Computed values

Q: What does HSE06+D3(BJ) give for Hf2N2BrI [Pmm2]?
A: The volume is 21.4 Å³/atom.

Task: estimate the PET-OMAD-S (machine-learned potential) result for Ta2GaSi [R3m] (remark: doubtful: it relaxed to a cell whose proportions differ from the given one's by over 8%).
Answer: lowest zone-center optical phonon frequency (negative if imaginary) 149.9 cm^-1

Task: estimate the r2SCAN result for SrCo4B4 [P42/n].
Answer: ρλ along the worst axis 31.4 ×10⁻¹⁶ Ω m² and transport spin polarization Pt 97 %

Task: estimate the r2SCAN+rVV10 with HSE06 band edges result for substitutional niobium on the zirconium site (Nb(Zr)) in ZrAc2Cs2Se6 [C2/m, monoclinic].
Answer: zero-phonon line (ZPL) for hole capture at q = 0 1.43 eV, dFC (hole capture, initial charge state 0) 0.33 eV, avg. phonon energy (h⁺ capture at q = 0) 22 meV, HR factor S, lower limit (h⁺ capture, charge state 0) 15.3, classical barrier for nonradiative hole capture in charge state 0 0.91 eV and peak emission energy Eem for hole capture at charge 0 (if radiative) 1.10 eV

Q: What does vdW-DF-cx give for a neutral Pt interstitial in Pt5AlSn [P4/mmm] (28-atom cell, from the pure elements) (remark: doubtful: it includes the strain energy of another functional's geometry)?
A: The energy of formation is 0.30 eV.

Q: What does r2SCAN+rVV10 give for Co3S4 [Fd-3m]?
A: The unit-cell edge length a is 9.407 Å.
In the lab, Co3S4 (Fd-3m) shows a = 9.416 Å (spinel).

Task: estimate the r2SCAN with HSE06 band edges result for substitutional nitrogen on the phosphorus site (N(P)) in triclinic ruthenium tetraphosphide (crystallographic site 2i, (x, y, z) = (0.27, 0.43, 0.45)) (remark: further charges may be stable).
Answer: zero-phonon line (ZPL) for hole capture at q = -1 1.60 eV, dFC (hole capture, initial charge state -1) 0.16 eV, avg. phonon energy (h⁺ capture at q = -1) 36 meV, HR factor S, lower limit (h⁺ capture, charge state -1) 4.5, classical barrier for nonradiative hole capture in charge state -1 3.11 eV and peak emission energy Eem for hole capture at charge -1 (if radiative) 1.43 eV

Q: What does r2SCAN+rVV10 give for La8Sb4AsSe3 [R-3m, rhombohedral]?
A: The electric field gradient Vzz at As is -1.38 ×10²¹ V/m², the arsenic electric field gradient (EFG) asymmetry parameter is 0.00, the As quadrupolar coupling magnitude is 10.4 MHz, the highest NQR transition frequency for As is 5.20 MHz, the electric field gradient Vzz at Se is -1.91 ×10²¹ V/m² and the selenium electric field gradient (EFG) asymmetry parameter is 0.67.

Task: estimate the r2SCAN result for Ba3LaMg4 [P4/mmm].
Answer: elastic stiffness C11 28.5 GPa, elastic stiffness C12 15.1 GPa, elastic stiffness C13 15.4 GPa, elastic stiffness C33 26.5 GPa, elastic stiffness C44 20.3 GPa and elastic stiffness C66 21.9 GPa

Q: What does r2SCAN give for Y2Te4SO14 [P-1, triclinic]?
A: The formation energy is -1.92 eV per atom.

Q: What does r2SCAN+rVV10 give for MgF2 (100) (P42/mnm) grown on ZrO2 (110) (Fm-3m), lattice match 3?
A: The work per unit area to separate the interface into two free surfaces is 1.23 J/m2, the shortest distance across the interface is 1.93 Å and the interface dipole is 1.78 eV.

Task: estimate the r2SCAN result for SrAuF6 [P-1].
Answer: mean Sr on-site force constant 66 N/m, mean Au on-site force constant 681 N/m and mean F on-site force constant 122 N/m

Task: estimate the r2SCAN+rVV10 result for α-vanadium pentoxide.
Answer: formation energy -2.49 eV per atom
In the lab, it shows a formation enthalpy of -2.311 eV/atom (298 K).

Q: What does r2SCAN+rVV10 give for ZnGeP2 (110) (I-42d) grown on CuAlSe2 (110) (I-42d)?
A: The reversible work per unit area to separate the interface into two free surfaces is 1.58 J/m2, the minimum film–substrate interatomic distance is 2.21 Å and the interface dipole is 0.09 eV.

Q: What does r2SCAN give for Cu3LaSr [Cmcm, orthorhombic]?
A: The elastic stiffness C11 is 58.5 GPa, the elastic stiffness C12 is 23.2 GPa, the elastic stiffness C13 is 22.9 GPa, the elastic stiffness C22 is 28.9 GPa, the elastic stiffness C23 is 28.1 GPa and the elastic stiffness C33 is 59.6 GPa.

Task: estimate the r2SCAN+U result for Co3Cu3Te2O16 [P1, triclinic].
Answer: ρ 5.77 g/cm^3 and formation energy E_f calculated with spin–orbit coupling (SOC) -0.856 eV per atom

Q: What does r2SCAN+rVV10 with HSE06 band edges give for R-3 ZnTiO3(10-14) on F-43m CdS(110)?
A: The VBO (ZnTiO3 − CdS) is -1.48 eV and the CBO (ZnTiO3 − CdS) is 1.17 eV.

Task: estimate the r2SCAN+rVV10 shifted to the HSE06 gap result for 1T-HfS2 [P-3m1].
Answer: theoretical E_onset − Eg 0.93 eV, direct optical absorption onset E_onset at 10 μm⁻¹ 2.90 eV, direct absorption coefficient at 589 nm 0.00 per μm and limiting efficiency of a 0.5-micrometre-thick solar cell based on the direct absorption spectrum 4.5 %

Task: estimate the r2SCAN result for Sn2AuNi2Sb2 [R-3m, rhombohedral].
Answer: average QTAIM charge of Ni -0.26 e, average QTAIM charge of Au -0.82 e, average QTAIM charge of Sn 0.57 e and average QTAIM charge of Sb 0.10 e

Q: What does r2SCAN give for the (010) surface of Ag2GeSeS2 [Cmc21] (ending in Ag2Se over Ge, from the bulk band edges)?
A: The E_vac − E_CBM is 4.91 eV.

Q: What does SevenNet-l3i5 (machine-learned potential) give for Pt4Rh5Ir [P4/mmm, tetragonal]?
A: The modulus of rigidity (Hill average) is 78.68 GPa, the Young's modulus (Voigt–Reuss–Hill average) is 214.5 GPa, the c11 is 391.7 GPa, the c12 is 160.9 GPa, the c13 is 226.3 GPa and the c33 is 335.6 GPa.

Q: What does r2SCAN give for a (11-23) slab of AgAsSe2 [R-3m, rhombohedral]?
A: The surface formation energy is 0.16 J/m2.

Task: estimate the r2SCAN result for AgRuMg4La2 [Amm2, orthorhombic].
Answer: electrical resistivity at 300 K 57.0 μΩ cm

Task: estimate the r2SCAN+SOC result for Sn2Sr3Ba [Pmc21, orthorhombic] (remark: The undoped crystal's own electrons and holes change the coefficient by 10 μV/K or more up to 10¹⁹ per cm³ at 600 K and up to 10²⁰ at 900 K, and the second set's often at heavier doping and lower temperature too. Those values, of which some even have their sign reversed, hang on the gap, and on giving electrons and holes the same relaxation time. r2SCAN usually makes a gap too narrow).
Answer: undoped electrical conductivity over relaxation time at 300 K 0.00039 ×10¹⁸ per Ω m s, undoped electrical conductivity over relaxation time at 600 K 0.072 ×10¹⁸ per Ω m s and undoped electrical conductivity over relaxation time at 900 K 0.52 ×10¹⁸ per Ω m s